Compound  Symmetry  Theory  Result
PbGe2C  P3m1  rev-vdW-DF2  conventional cell volume (4 atoms) 80.50 Å³
Ag4CuInSn2  Pm  PET-OMat-S (machine-learned potential)  unit cell volume (Z = 1) 160.2 Å³
rhombohedral Al₈PAs₅Sb₂  R3m  r²SCAN  unit-cell volume (hexagonal axes) 1158 Å³; number of formula units Z 3
MgAg2Zn  P4/mmm  SG4  unit cell volume (4 atoms) 65.18 Å³; volume per atom 16.29 Å³
hexagonal TiFeGe (titanium iron germanide)  P-62m  r²SCAN  unit cell volume 126.7 Å³; number of formula units Z 3; volume per atom 14.08 Å³
hexagonal intermetallic PdZn₅  P-62m  PBEsol  cell volume V 82.34 Å³; number of atoms in the cell 6
orpiment (As₂S₃)  -  PET-OMat (a learned potential that was trained on PBE), at its own relaxed structure and not DFT's  unit cell volume 597.6 Å³; number of formula units Z 4
KCrS2  R-3m  PBEsol  cell volume (hexagonal axes) 236.1 Å³; number of formula units Z 3
YAsO2S  P3m1  r²SCAN  unit cell volume (5 atoms) 78.78 Å³
tetragonal AgInSnSe₄ (silver indium tin selenide)  I-4  r2SCAN+rVV10  cell volume (Z = 2) 397.3 Å³
cubic CsTiVF₆ (cesium titanium vanadium fluoride)  F-43m  r²SCAN  volume of the unit cell 562.0 Å³; number of formula units Z 4
monoclinic Hf₂Zr₂TiSe₁₀ (hafnium zirconium titanium selenide)  Cm  HSE06+D3  unit cell volume 751.9 Å³; number of atoms in the cell 30
orthorhombic intermetallic Ca₃Au  Pnma  SevenNet-l3i5 (machine-learned potential)  cell volume V (16 atoms) 525.8 Å³
tetragonal CaPdGa₂Ge (calcium palladium gallium germanide)  I4mm  MACE-MPA-0 (machine-learned potential)  volume of the conventional unit cell (10 atoms) 198.1 Å³; volume per atom 19.81 Å³
MnCu8Ga2  C2/m  r²SCAN  cell volume 271.0 Å³; number of atoms in the cell 22
TaNi6In  P4/mmm  r²SCAN  conventional cell volume (Z = 1) 98.08 Å³